DFT results

Compound; Space group; Case; Functional; Remark; Result
Ta₉VO₂₅; I4̄; Fe_Ta, 8g (0.12, 0.68, 1.0); r2SCAN with HSE06 band edges; further charges may be stable; "trap level Et − Ev (0/−1) 1.22 eV; trap depth Ec − Et (0/−1) 2.83 eV; trap level Et − Ev (−1/−2) 1.56 eV; trap depth Ec − Et (−1/−2) 2.49 eV"
Hf₃GeO₈; P4̄3m; Hfᵢ; DFT-HSE06; -; "trap level Et − Ev (+4/+3) 3.09 eV; trap depth Ec − Et (+4/+3) 3.01 eV; trap level Et − Ev (+3/+2) 3.45 eV; trap depth Ec − Et (+3/+2) 2.65 eV"
zinc sulfide; P3m1; Pm_Zn, 1b position, fractional coordinates 1/3, 2/3, 0.38; r2SCAN with HSE06 band edges; "further charges may be stable; 4f levels left out"; "trap level Et − Ev (+1/0) 3.28 eV; trap depth Ec − Et (+1/0) 0.11 eV"
bixbyite indium oxide; Ia3̄; Zn_In-Mo_In complex; DFT-HSE06; -; "trap level Et − Ev (+2/+1) 1.98 eV; trap depth Ec − Et (+2/+1) 0.63 eV"
calcium indium sulfide; Cccm; Ca_In; DFT-HSE06; -; "trap level Et − Ev (+1/−1) 0.75 eV; trap depth Ec − Et (+1/−1) 2.35 eV"
ilmenite magnesium titanate; -; Oᵢ; DFT-HSE06; -; "trap level Et − Ev (+3/+2) 0.78 eV; trap depth Ec − Et (+3/+2) 4.53 eV; trap level Et − Ev (+2/+1) 1.06 eV; trap depth Ec − Et (+2/+1) 4.25 eV; trap level Et − Ev (+1/0) 1.26 eV; trap depth Ec − Et (+1/0) 4.05 eV"
ordered Mg₀.₇₅Zn₀.₂₅O; P4/mmm; Gd_Zn; DFT-HSE06; 4f levels left out; "trap level Et − Ev (+1/0) 4.49 eV; trap depth Ec − Et (+1/0) 0.03 eV"
BaZn₂(AsO₄)₂; P2₁/c; Si_As, site multiplicity 4, Wyckoff letter e, coordinates 0.06 0.09 0.74; DFT-HSE06; further charges may be stable; "trap level Et − Ev (+1/0) 0.58 eV; trap depth Ec − Et (+1/0) 4.61 eV; trap level Et − Ev (0/−1) 1.38 eV; trap depth Ec − Et (0/−1) 3.82 eV"